DFT results

r2SCAN meta-GGA gives orthorhombic Zr<sub>2</sub>Se (Pnnm, orthorhombic) a vibrational free energy at 50 K of 30 meV atom⁻¹, a vibrational free energy at 100 K of 27 meV atom⁻¹, a vibrational free energy at 200 K of 10 meV atom⁻¹, a vibrational free energy at 298 K of -19 meV atom⁻¹, a vibrational free energy at 600 K of -150 meV atom⁻¹ and a vibrational free energy at 1000 K of -384 meV atom⁻¹.
r2SCAN meta-GGA gives hexagonal Gd<sub>3</sub>CdAlS<sub>7</sub> (P6<sub>3</sub>, hexagonal) a vibrational free energy at 50 K of 36 meV atom⁻¹, a vibrational free energy at 100 K of 32 meV atom⁻¹, a vibrational free energy at 200 K of 14 meV atom⁻¹, a vibrational free energy at 298 K of -14 meV atom⁻¹, a vibrational free energy at 600 K of -142 meV atom⁻¹ and a vibrational free energy at 1000 K of -370 meV atom⁻¹.
r2SCAN+U gives rhombohedral Sr<sub>4</sub>NiO<sub>6</sub> (R-3c, rhombohedral) a vibrational free energy at 50 K of 54 meV atom⁻¹, a vibrational free energy at 100 K of 52 meV atom⁻¹, a vibrational free energy at 200 K of 41 meV atom⁻¹, a vibrational free energy at 298 K of 22 meV atom⁻¹, a vibrational free energy at 600 K of -76 meV atom⁻¹ and a vibrational free energy at 1000 K of -262 meV atom⁻¹.
r2SCAN meta-GGA gives YbHg3 (P63/mmc) a vibrational free energy at 50 K of 7 meV atom⁻¹, a vibrational free energy at 100 K of -6 meV atom⁻¹, a vibrational free energy at 200 K of -48 meV atom⁻¹, a vibrational free energy at 298 K of -103 meV atom⁻¹, a vibrational free energy at 600 K of -317 meV atom⁻¹ and a vibrational free energy at 1000 K of -660 meV atom⁻¹.
r2SCAN meta-GGA gives tetragonal BaCu<sub>4</sub>TiO(PO<sub>4</sub>)<sub>4</sub> (P42<sub>1</sub>2, tetragonal) a vibrational free energy at 50 K of 86 meV atom⁻¹, a vibrational free energy at 100 K of 84 meV atom⁻¹, a vibrational free energy at 200 K of 76 meV atom⁻¹, a vibrational free energy at 298 K of 61 meV atom⁻¹, a vibrational free energy at 600 K of -17 meV atom⁻¹ and a vibrational free energy at 1000 K of -173 meV atom⁻¹.
r2SCAN meta-GGA gives orthorhombic Sc<sub>2</sub>Si<sub>3</sub> (Fdd2, orthorhombic) a vibrational free energy at 50 K of 45 meV atom⁻¹, a vibrational free energy at 100 K of 44 meV atom⁻¹, a vibrational free energy at 200 K of 33 meV atom⁻¹, a vibrational free energy at 298 K of 13 meV atom⁻¹, a vibrational free energy at 600 K of -90 meV atom⁻¹ and a vibrational free energy at 1000 K of -284 meV atom⁻¹.
r2SCAN meta-GGA gives tetragonal Ag<sub>2</sub>FeGeS<sub>4</sub> (I-4, tetragonal) a vibrational free energy at 50 K of 34 meV atom⁻¹, a vibrational free energy at 100 K of 29 meV atom⁻¹, a vibrational free energy at 200 K of 8 meV atom⁻¹, a vibrational free energy at 298 K of -22 meV atom⁻¹, a vibrational free energy at 600 K of -159 meV atom⁻¹ and a vibrational free energy at 1000 K of -399 meV atom⁻¹.
r2SCAN+rVV10 predicts that rhombohedral CsNdS<sub>2</sub> (R-3m, rhombohedral) has a vibrational free energy at 50 K of 26 meV atom⁻¹, a vibrational free energy at 100 K of 21 meV atom⁻¹, a vibrational free energy at 200 K of -3 meV atom⁻¹, a vibrational free energy at 298 K of -38 meV atom⁻¹, a vibrational free energy at 600 K of -187 meV atom⁻¹ and a vibrational free energy at 1000 K of -445 meV atom⁻¹.
r2SCAN+rVV10 predicts that monoclinic C<sub>7</sub>H<sub>5</sub>Br<sub>2</sub>O<sub>2</sub>Re (P2<sub>1</sub>/m, monoclinic) has a vibrational free energy at 50 K of 167 meV atom⁻¹, a vibrational free energy at 100 K of 164 meV atom⁻¹, a vibrational free energy at 200 K of 154 meV atom⁻¹, a vibrational free energy at 298 K of 139 meV atom⁻¹, a vibrational free energy at 600 K of 68 meV atom⁻¹ and a vibrational free energy at 1000 K of -68 meV atom⁻¹.
r2SCAN+U gives Li3Fe2(PO4)3 (R-3) a vibrational free energy at 50 K of 90 meV atom⁻¹, a vibrational free energy at 100 K of 89 meV atom⁻¹, a vibrational free energy at 200 K of 82 meV atom⁻¹, a vibrational free energy at 298 K of 70 meV atom⁻¹, a vibrational free energy at 600 K of 0.0 meV atom⁻¹ and a vibrational free energy at 1000 K of -145 meV atom⁻¹.
r2SCAN+U+rVV10 predicts that trigonal MoCl<sub>3</sub> (P-31c, trigonal) has a vibrational free energy at 50 K of 36 meV atom⁻¹, a vibrational free energy at 100 K of 32 meV atom⁻¹, a vibrational free energy at 200 K of 14 meV atom⁻¹, a vibrational free energy at 298 K of -13 meV atom⁻¹, a vibrational free energy at 600 K of -141 meV atom⁻¹ and a vibrational free energy at 1000 K of -369 meV atom⁻¹.
r2SCAN+rVV10 gives monoclinic NiGeSe<sub>3</sub> (C2/m, monoclinic) a vibrational free energy at 50 K of 31 meV atom⁻¹, a vibrational free energy at 100 K of 27 meV atom⁻¹, a vibrational free energy at 200 K of 6 meV atom⁻¹, a vibrational free energy at 298 K of -25 meV atom⁻¹, a vibrational free energy at 600 K of -162 meV atom⁻¹ and a vibrational free energy at 1000 K of -404 meV atom⁻¹.